DFT results

Calculations on K$_4$PbU$_3$O$_{12}$ (space group Im-3m) with r²SCAN yield an energy above hull (E$_{hull}$) of 3 meV atom⁻¹, a cohesive energy (E$_{coh}$) of 5.65 eV atom⁻¹, a crystallographic density D$_x$ of 6.36 g/cm3 and a formation enthalpy with spin-orbit coupling of -2.828 eV atom⁻¹.

With HSE06, we obtain for Te on I's site in ScI3 (space group R-3) a (+/0) CTL above the VBM of 0.79 eV, a (+/0) CTL below the CBM of 2.25 eV, a (0/-) CTL above the VBM of 1.44 eV and a (0/-) CTL below the CBM of 1.60 eV.

Calculations on BaCaZr$_2$O$_6$ (space group Imm2) with G0W0@r2SCAN yield an n-type Fermi surface complexity factor N$_v$*K* from G0W0 of 1.3, a smallest principal electron effective mass (G₀W₀) of 0.62 m_0, a m$_e$* (G0W0, heaviest direction) of 2.17 m_0, an assured electron complexity factor (G0W0) of 1.3 and an assured conduction-band density of states effective mass in the G0W0 approximation of 1.01 m_0.

Calculations on the cubic ScAuSn(110)/orthorhombic Ba$_2$ZnAs$_2$(010) heterojunction with r2SCAN+rVV10 with HSE06 band edges yield a VBO (ScAuSn − Ba$_2$ZnAs$_2$) of 1.09 eV and a CBO (ScAuSn − Ba$_2$ZnAs$_2$) of 0.13 eV.